First-principles data

formula, symmetry, system, theory, volume in PBEsol [Å³ per atom], formation energy in PBEsol [eV per atom]
Sc₃Pt₃AlSi₂, P6̄2m, compare: mixture, GGA-PBEsol, 16.19, -1.203
ScCu₂GeSi, P4/nmm, compare: mixture, GGA-PBEsol, 14.77, -0.493
Pd3PbBiS2, R-3m, compare: mixture, GGA-PBEsol, 20.33, -0.404